crystal	space group	case	theory	remark	result
Cu$_2$SiTe$_3$	Imm2	-	MS-B86bl	-	volume 25.9 Å³/atom
PdNi$_3$Hg$_3$O$_8$	C2/m	-	r2SCAN+U	-	Curie Weiss temperature -54 K
InHCl	I4/mmm	external pressure of 4 GPa	DFT (PBEsol)	doubtful: two programs disagree under PBEsol; without LO-TO splitting	top optical phonon 4017 cm-1
GaCdSbS	R3m	-	DFT (r2SCAN)	-	density 5.13 g/cm³; energy above competing phases 14 meV/atom; cohesive energy 2.85 eV/atom